Task: estimate the r2SCAN+rVV10 shifted to the HSE06 gap result for Au2SrTe2 [I41/amd].
Answer: long-wavelength index of refraction 2.72, electronic part of the relative permittivity (εel) 7.40, refractive index at 589 nm 3.03, static electronic birefringence 0.236, birefringence Δn at 589 nm 0.353 and lowest photon energy with direct absorption coefficient α_dir ≥ 1 μm⁻¹ 2.03 eV

Task: estimate the r2SCANh result for Cd6S5Se [C222].
Answer: calculated Eg^dir 1.985 eV